We ran r2SCAN on Sc5Pd2 [Cccm] and found that its bare Drude plasma energy is 2.20 eV, its lowest unscreened intraband plasma energy over electric-field directions is 1.89 eV, its energy of the lowest-lying plasmon is 11.88 eV, its −Re(ε)/Im(ε) at a wavelength of 633 nm is 0.18, its opaque-surface solar absorptance α_sol is 46 % and its luminous transmittance of a 10 nm thick film is 31 %.
We ran r2SCAN on Sc6PdGe2 [P-62m] and found that its bare Drude plasma energy is 2.01 eV, its lowest unscreened intraband plasma energy over electric-field directions is 1.20 eV, its energy of the lowest-lying plasmon is 14.25 eV, its opaque-surface solar absorptance α_sol is 50 %, its luminous transmittance of a 10 nm thick film is 33 % and its hyperbolic bandwidth is 0.00 eV.
We ran r2SCAN on Ir4AlB3 [Pmmm] and found that its bare Drude plasma energy is 4.98 eV, its lowest unscreened intraband plasma energy over electric-field directions is 4.13 eV, its opaque-surface solar absorptance α_sol is 49 %, its luminous transmittance of a 10 nm thick film is 30 %, its hyperbolic bandwidth is 0.00 eV and its mean interband ε″ (800–2500 nm) is 20.
When Ir6ZnGa5 [Cmmm] is calculated with r2SCAN, the bare Drude plasma energy is 5.14 eV, the energy of the lowest-lying plasmon is 19.89 eV, the opaque-surface solar absorptance α_sol is 47 %, the luminous transmittance of a 10 nm thick film is 28 %, the hyperbolic bandwidth is 0.00 eV and the mean interband ε″ (800–2500 nm) is 20.
We ran r2SCAN on hcp dysprosium [P6_3/mmc] and found that its bare Drude plasma energy is 3.31 eV, its lowest unscreened intraband plasma energy over electric-field directions is 3.10 eV, its energy of the lowest-lying plasmon is 7.50 eV, its opaque-surface solar absorptance α_sol is 44 %, its luminous transmittance of a 10 nm thick film is 24 % and its hyperbolic bandwidth is 0.00 eV.
We ran r2SCAN on Zr4InC2Bi [P-6m2] and found that its bare Drude plasma energy is 4.17 eV, its lowest unscreened intraband plasma energy over electric-field directions is 1.88 eV, its energy of the lowest-lying plasmon is 16.03 eV, its opaque-surface solar absorptance α_sol is 43 %, its luminous transmittance of a 10 nm thick film is 27 % and its hyperbolic bandwidth is 0.00 eV.
We ran r2SCAN on Ni3Cu2Ge2 [R-3m] and found that its bare Drude plasma energy is 5.66 eV, its lowest unscreened intraband plasma energy over electric-field directions is 4.10 eV, its energy of the lowest-lying plasmon is 16.99 eV, its −Re(ε)/Im(ε) at a wavelength of 633 nm is 0.01, its opaque-surface solar absorptance α_sol is 40 % and its luminous transmittance of a 10 nm thick film is 30 %.
We ran r2SCAN on Rh2NbIn [I4/mmm] and found that its bare Drude plasma energy is 3.16 eV, its lowest unscreened intraband plasma energy over electric-field directions is 2.39 eV, its energy of the lowest-lying plasmon is 13.08 eV, its opaque-surface solar absorptance α_sol is 45 %, its luminous transmittance of a 10 nm thick film is 15 % and its hyperbolic bandwidth is 0.00 eV.
When ZrNiAuAl [P-6m2] is calculated with r2SCAN, the bare Drude plasma energy is 3.00 eV, the lowest unscreened intraband plasma energy over electric-field directions is 1.80 eV, the energy of the lowest-lying plasmon is 14.76 eV, the opaque-surface solar absorptance α_sol is 51 %, the luminous transmittance of a 10 nm thick film is 21 % and the hyperbolic bandwidth is 0.07 eV.
When LaScCu3 [Cmcm] is calculated with r2SCAN, the bare Drude plasma energy is 3.77 eV, the lowest unscreened intraband plasma energy over electric-field directions is 3.05 eV, the energy of the lowest-lying plasmon is 12.26 eV, the −Re(ε)/Im(ε) at a wavelength of 633 nm is 1.1, the opaque-surface solar absorptance α_sol is 33 % and the luminous transmittance of a 10 nm thick film is 45 %.
We ran r2SCAN on ZrRh6Ge3P [P-6m2] and found that its bare Drude plasma energy is 3.05 eV, its energy of the lowest-lying plasmon is 21.05 eV, its opaque-surface solar absorptance α_sol is 47 %, its luminous transmittance of a 10 nm thick film is 18 %, its hyperbolic bandwidth is 0.00 eV and its mean interband ε″ (800–2500 nm) is 24.
We ran r2SCAN on La3Ag2Al4 [C2/m] and found that its bare Drude plasma energy is 2.45 eV, its lowest unscreened intraband plasma energy over electric-field directions is 2.27 eV, its energy of the lowest-lying plasmon is 11.98 eV, its −Re(ε)/Im(ε) at a wavelength of 633 nm is 0.11, its opaque-surface solar absorptance α_sol is 43 % and its luminous transmittance of a 10 nm thick film is 23 %.